Calculated properties

We ran DFT (r2SCAN) on CdBeMg₂S₄ (space group R3m) and found that its wavenumber of the lowest-lying optical phonon at the Brillouin zone centre (negative if imaginary) is 24.55 cm^-1. We ran r2SCAN+U+rVV10 and HSE06 on CoC₄O₄·4H₂O (space group C2/c) and found that its band center of the strongest IR absorption is 3478 cm^-1, its integrated intensity of the strongest infrared absorption band is 3521 km/mol, its total infrared absorption intensity is 20824 km/mol and its highest polar LO phonon frequency is 3695 cm^-1. We ran DFT (r2SCAN) on GaLaBaO₄ (space group P2₁2₁2₁) (remark: signs depend on the cell's orientation) and found that its lattice-mediated part of the Pockels coefficient r52 is 0.74 pm/V, its lattice-mediated part of the Pockels coefficient r63 is 0.72 pm/V and its lattice-mediated part of the Pockels coefficient r41 is 0.48 pm/V. We ran r2SCAN+U+rVV10 shifted to the HSE06 gap on RbLiVCl6 (space group P312) and found that its calculated E_onset − Eg is 0.01 eV, its E_onset (direct absorption, α = 10/μm) is 3.08 eV, its direct absorption coefficient at 589 nm is 0.00 per μm and its ideal solar cell efficiency for a 0.5 μm thick absorber with direct absorption only is 10.3 %. We ran DFT (r2SCAN) on HgNi (space group Pm-3m) and found that its rigidity modulus is 26.7 GPa, its modulus of elasticity is 75.3 GPa, its Poisson ratio (ν) is 0.41, its theoretical density is 14.3 g/cm^3, its bulk modulus −V(∂P/∂V) is 142 GPa and its universal elastic anisotropy index is 17. In experiments on HgNi (AuCu (L1_0) type, P4/mmm), the density is 15.4 g/cm³ (X-ray density, X-ray diffraction). When VRu2Zn (space group P4/mmm) is calculated with DFT-LDA (remark: doubtful: the differences between the cells may be largely numerical noise or rounding), the wavenumber of the lowest-lying optical phonon at the Brillouin zone centre (negative if imaginary) is 49.24 cm^-1. When amorphous Ge25Sn12Te63 is calculated with r2SCAN+rVV10 (remark: a learned potential made the glass), the vibrational specific heat (harmonic, T = 500 K) is 0.219 J/(g K) and the vibrational specific heat (harmonic, T = 600 K) is 0.220 J/(g K). We ran DFT (r2SCAN) on GaIn₂Te₃ (space group P-3m1) (biaxial ε∥ = -2%, (0001) plane) and found that its ρ(300 K) is 28.7 micro-ohm cm. When Bi₃Sn₃La₁₀ (space group P-62m) is calculated with DFT (r2SCAN), the magnetisation μ0M is 0.13 T and the spin polarization at the Fermi level is -3 %. We ran DFT (r2SCAN) on AuY₆Se₂S₃ (space group C2/m) and found that its imaginary part of the interband dielectric function at 3 eV is 3.2 and its imaginary part of the interband dielectric function at 5 eV is 4.3. When AlFeRu₂(1 0 0) (space group Fm-3m) (FeAl termination above 2 Ru) is calculated with DFT (r2SCAN), the work function Φ is 3.33 eV. We ran DFT-LDA on Ga₃Ru₂ (space group I4/mmm) and found that its calculated E_gap is 0.00 eV. We ran r2SCAN+rVV10 on non-crystalline SiO₂-Li₂O (molar ratio 93.6:6.4) (remark: a learned potential made the glass) and found that its density (d) is 2.272 g/cm^3, its modulus of elasticity is 68.0 GPa, its average cation coordination number is 3.92, its avg. bond length is 1.662 Å and its formation energy E_f is -2.93 eV atom⁻¹. We ran DFT (r2SCAN) on the point defect Mg_Mn in L12 Pt₃Mn (space group Pm-3m) (substitution level 1/8) and found that its electronic density of states near the Fermi level (within about 0.4 eV) is 0.664 states/eV per atom, its spin polarisation of the electronic states near the Fermi level is 12.40 %, its M_tot per cell is 30.4 μB and its largest atomic spin magnetic moment is 3.991 μB. When Sn₂AuLi₂(1 0 3) (space group I4₁/amd) (Li termination above Li and AuSn₂) is calculated with DFT (r2SCAN), the work function Φ is 3.75 eV. When kesterite SnZnCu₂Se₄ is calculated with DFT (r2SCAN), the average atomic basin volume of copper from Bader analysis is 15.4 Å^3, the average atomic basin volume of zinc from Bader analysis is 14.8 Å^3, the average atomic basin volume of tin from Bader analysis is 21.8 Å^3 and the average atomic basin volume of selenium from Bader analysis is 29.4 Å^3. We ran DFT (PBEsol) on Zn₄CuCa (space group P-6m2) and found that its rigidity modulus is 38 GPa and its modulus of elasticity is 98 GPa. When SbAsO4 (space group I41/a) is calculated with DFT-LDA, the E_f is -1.35 eV atom⁻¹. When Sc2Co3Ga (space group R-3m) (at 5 GPa) is calculated with hybrid DFT (HSE06) (remark: without LO-TO splitting), the maximum zone-center phonon frequency (no LO-TO splitting) is 386 cm^-1. We ran r2SCAN+rVV10 on DyNa₃Cl₆ (space group P2₁/c) and found that its effective mass of electrons at an angle of 18° to the crystallographic a axis is 4.3 m_e, its electron effective mass at 18° from the normal to the ab plane is 9.0 m_e and its electron effective mass me* along the b direction is 11 m_e. We ran DFT (r2SCAN) on SnGeSi₂O₈ (space group Cmmm) and found that its B0 is 270 GPa. When Ga₂Na₆As₃P (space group Cm) is calculated with DFT (PBEsol), the wavenumber of the lowest-lying optical phonon at the Brillouin zone centre (negative if imaginary) is 42.97 cm^-1. When Sn₄Co₂Y₃ (space group C2/m) is calculated with DFT (r2SCAN), the Bader partial charge averaged over Y sites is 1.58 e, the Bader partial charge averaged over Co sites is -0.47 e and the Bader partial charge averaged over Sn sites is -0.95 e. We ran DFT (r2SCAN) on ScPOTeSe₂ (space group P1) (cell parameters taken from AlPOTeSe₂) and found that its wavenumber of the lowest-lying optical phonon at the Brillouin zone centre (negative if imaginary) is 42.14 cm^-1.